[r2SCAN with HSE06 band edges] Sc2S3 (space group #2), O dopant on a S site, 2i, frac. coords. 0.34 0.62 0.12, growth conditions minimizing the defect's E_form: ΔEf(q = 0) with the Fermi energy at the VBM = 0.84 eV, ΔEf(q = -1) with the Fermi energy at the VBM = 3.20 eV, ΔEf(q = -2) with the Fermi energy at the VBM = 5.94 eV